First-principles data

r2SCAN+rVV10 run on C8H8Br2CoN2S2 (space group C2/c) finished: electron effective mass for density of states calculations = 5.2 m₀, Nc at 300 K = 3e+20 cm^-3, splitting between the lowest CB and the next like-spin CB = 0.23 eV, effective mass of a hole (m*h) = 13 m₀, valence-band density-of-states effective mass = 7.8 m₀, valence band effective density of states Nv at 300 K = 5.5e+20 cm^-3
r2SCAN with HSE06 band edges run on LaNbO4 (space group I41/a), interstitial La finished: ZPL energy for hole capture by the +2 charge state = 3.50 eV, E_rel (h⁺ capture at q = +2) = 1.15 eV, emission maximum assuming radiative hole capture by a center of charge +2 = 2.35 eV, emission bandwidth at 300 K for hole capture by a center of charge +2 = 0.69 eV